Computed values

crystal; symmetry; method; result
K3FeF6; Fm-3m; GGA-PBEsol; conventional cell volume (Z = 4) 678.4 Å³
Cu2InScO4; P-3m1; r2SCAN+D3(BJ); "conventional cell volume 104.3 Å³; number of formula units Z 1"
As4SeS; Pc; rev-vdW-DF2; conventional cell volume (12 atoms) 264.5 Å³
Mg2MnTi3O8; P213; r²SCAN; conventional cell volume (Z = 4) 613.8 Å³
trigonal Mg-Pd-Au compound Mg10Pd9Au2; P-3, no. 147; r²SCAN; "conventional cell volume 670.3 Å³; number of formula units Z 2"
orthorhombic Rb2KNaO2 (rubidium potassium sodium oxide); Ibam, no. 72; r²SCAN; conventional cell volume (24 atoms) 485.8 Å³
YAlGe; P21/m; N12; "conventional cell volume 117.3 Å³; number of formula units Z 2"
K2PaOsO6; Fm-3m; r²SCAN; "conventional cell volume 563.2 Å³; number of formula units Z 4"
monoclinic Ba3SrO2Cl4; Cm, no. 8; GGA-PBE; "conventional cell volume 585.3 Å³; number of atoms in the cell 20"
triclinic Ag3CuVO4 (silver copper vanadium oxide); P-1, no. 2; r2SCAN+rVV10; "conventional cell volume 254.0 Å³; number of formula units Z 2; volume per atom 14.11 Å³"
Sc5Ru; C2/m; r2SCAN+rVV10; conventional cell volume (Z = 2) 263.8 Å³
AgCuSb2S4; I-42m; SevenNet-l3i5 (machine-learned potential); "conventional cell volume 361.7 Å³; number of formula units Z 2; volume per atom 22.61 Å³"
rhombohedral K4Sn2Sb2BrCl; R3m, no. 160; HSE06+D3; conventional cell volume (hexagonal axes, 30 atoms) 993.6 Å³
monoclinic PbBi2CdMn4Al2O16; Pm, no. 6; r2SCAN+rVV10; conventional cell volume (26 atoms) 310.4 Å³
monoclinic CmS2; P2_1/m, no. 11; GGA-PBEsol; "conventional cell volume (6 atoms) 117.3 Å³; volume per atom 19.56 Å³"
monoclinic Cs2MgPbSe3S; Cm, no. 8; GGA-PBEsol; "conventional cell volume (Z = 2) 506.4 Å³; volume per atom 31.65 Å³"
tetragonal Rb2NiMnBr6 (rubidium nickel manganese bromide); I4/m, no. 87; r2SCAN+U+rVV10; "conventional cell volume 565.4 Å³; number of atoms in the cell 20; volume per atom 28.27 Å³"
tetragonal MnSc2O2I4; P-4m2, no. 115; r2SCAN+rVV10; "conventional cell volume 228.6 Å³; number of formula units Z 1; volume per atom 25.40 Å³"
cubic Ir-Pt-Al compound IrPtAl2; Fm-3m, no. 225; r²SCAN; conventional cell volume (16 atoms) 223.2 Å³
hexagonal Ta2NbC3 (tantalum niobium carbide); P6_3/mmc, no. 194; r²SCAN; "conventional cell volume 133.7 Å³; number of formula units Z 2; volume per atom 11.14 Å³"
KCuCl2; P4/mmm; GGA-PBE; "conventional cell volume 97.21 Å³; number of atoms in the cell 4"
cubic Nb-V-W compound NbVW2; Fm-3m, no. 225; r²SCAN; "conventional cell volume 250.1 Å³; number of atoms in the cell 16; volume per atom 15.63 Å³"
tetragonal Re-Ni-Ga compound ReNi9Ga2; P4/mmm, no. 123; r²SCAN; "conventional cell volume 134.0 Å³; number of formula units Z 1; volume per atom 11.17 Å³"
rhombohedral VSnO2 (vanadium tin oxide); R-3m, no. 166; GGA-PBEsol; conventional cell volume (hexagonal axes, 12 atoms) 159.6 Å³
tetragonal In4NPAs2; P-4m2, no. 115; WC; conventional cell volume (8 atoms) 194.5 Å³
tetragonal LaCdO2Br; I4mm, no. 107; r²SCAN; conventional cell volume (10 atoms) 215.2 Å³
hexagonal Sc-Cu-Ga compound ScCu2Ga3; P6/mmm, no. 191; GGA-PBEsol; "conventional cell volume 90.76 Å³; number of atoms in the cell 6"
trigonal Pb2Zr11N10 (lead zirconium nitride); P-3m1, no. 164; r²SCAN; "conventional cell volume 325.7 Å³; number of formula units Z 1"
NaLi2ZnF6; C2/c; r²SCAN; "conventional cell volume 460.0 Å³; number of atoms in the cell 40"
Cs2Co3RhF12; C2/m; r2SCAN+U; conventional cell volume (Z = 2) 563.8 Å³
Ca2PdPtGe6; Amm2; r²SCAN; conventional cell volume (Z = 2) 396.6 Å³
YNi4Ga2Al; R-3m; GGA-PBEsol; "conventional cell volume (hexagonal axes) 335.5 Å³; number of atoms in the cell 24"